DFT results

According to r²SCAN+rVV10, Ca5MgP4 (space group Pm) has a volume of the conventional unit cell of 761.4 Å³, a number of formula units Z of 3 and a volume per atom of 25.38 Å³.